With r2SCAN+D3(BJ), we obtain for Pt3TeS5 in Cm, #8 a d_min(Pt–first shell) of 2.363 Å and a maximum first-shell Pt–neighbour separation r_max of 2.636 Å.